Computed values

ordered Mo₀.₇₅W₀.₂₅ in Fm3̄m; DFT-PBEsol; unit-cell volume: 247.0 Å³; number of atoms in the cell: 16
Fe₄Eu₂AsP₃ in Amm2; DFT-PBEsol; unit-cell volume: 294.4 Å³; number of formula units Z: 2
CuRbSe in P4/nmm; DFT-r2SCAN; unit-cell volume (6 atoms): 149.0 Å³
In₂Pd₆Sc in P6̄2m; r2SCAN-L; unit-cell volume: 153.0 Å³; number of atoms in the cell: 9
Mg3Y3PtSi2 in P-62m; DFT-PBEsol; unit-cell volume: 187.4 Å³; number of atoms in the cell: 9
Zn₃MgS₂Se₂ in R3m; MACE-MPA-0 (machine-learned potential); unit-cell volume (hexagonal axes): 546.7 Å³; number of formula units Z: 3; volume per atom: 22.78 Å³
InLaTe₂ in R3̄m; r2SCAN+rVV10; unit-cell volume (hexagonal axes): 438.0 Å³; number of formula units Z: 3; volume per atom: 36.50 Å³
Sr2Pd3MgBi4 in P-4m2; DFT-PBEsol; unit-cell volume (Z = 1): 256.8 Å³
Al₄As₃F₃ in Cm; DFT-PBE; unit-cell volume (Z = 2): 372.9 Å³; volume per atom: 18.64 Å³
Zn₅Ag₅Sr₂ in P6mm; PET-OMat-S (machine-learned potential); unit-cell volume (12 atoms): 249.9 Å³
IrBiO₄ in C2/c; DFT-r2SCAN; unit-cell volume: 295.7 Å³; number of formula units Z: 4; volume per atom: 12.32 Å³
orthorhombic TcTlO₄; DFT-r2SCAN; unit-cell volume: 431.5 Å³; number of formula units Z: 4